With PET-OMAD-S (machine-learned potential), we obtain for Ga4InSb5 (I-4, tetragonal) a unit cell volume of 593.0 Å³, a number of formula units Z of 2 and a volume per atom of 29.65 Å³.

Calculations on VMn2Se3 (P2_1/m, monoclinic) with r²SCAN+rVV10 yield a unit cell volume of 256.2 Å³ and a number of atoms in the cell of 12.

Calculations on Ti2TaC3 (P-3m1, trigonal) with DFT (PBEsol) yield a unit cell volume (6 atoms) of 61.63 Å³.

With DFT (PBEsol), we obtain for Ni4GeSi (Pmn2_1, orthorhombic) a unit cell volume of 132.6 Å³ and a number of formula units Z of 2.

Calculations on ordered MoS0.5Se1.5 (P-3m1, trigonal) with rVV10 yield a unit cell volume (12 atoms) of 246.6 Å³.

Calculations on CrAuS2 (R-3m, rhombohedral) with r2SCAN meta-GGA yield a volume of the conventional unit cell (hexagonal axes, 12 atoms) of 231.1 Å³.

With optB86b-vdW, we obtain for LiSi2P3 (Imm2, orthorhombic) a conventional cell volume (12 atoms) of 228.3 Å³.

With HSE06 hybrid DFT, we obtain for SnPt2Ir (P4/mmm, tetragonal) a volume of the unit cell (Z = 1) of 63.14 Å³.

Calculations on Sn2Ga3RuSc3 (P-62m, hexagonal) with r2SCAN meta-GGA yield a unit-cell volume of 176.6 Å³ and a number of atoms in the cell of 9.

With MACE-MPA-0 (machine-learned potential), we obtain for MnTiO3 (R3c, rhombohedral) a unit-cell volume (hexagonal axes, Z = 6) of 343.6 Å³.

Calculations on Ru3CoY2 (R-3m, rhombohedral) with r2SCAN meta-GGA yield a volume of the conventional unit cell (hexagonal axes, 18 atoms) of 308.7 Å³.

With rev-vdW-DF2, we obtain for GeBi2Se4 (Cm, monoclinic) a cell volume of 382.1 Å³ and a number of atoms in the cell of 14.

Calculations on WNbGe (P-62m, hexagonal) with r2SCAN meta-GGA yield a volume of the unit cell of 144.4 Å³, a number of atoms in the cell of 9 and a volume per atom of 16.04 Å³.

Calculations on Os3NaO9 (P4/mmm, tetragonal) with r2SCAN meta-GGA yield a cell volume (13 atoms) of 160.2 Å³.

With DFT (PBE), we obtain for GaIn2Sb3 (Imm2, orthorhombic) a conventional cell volume of 411.0 Å³ and a number of atoms in the cell of 12.

With r2SCAN meta-GGA, we obtain for Ti4CAs3 (P6_3/mmc, hexagonal) a volume of the conventional unit cell of 244.3 Å³ and a number of formula units Z of 2.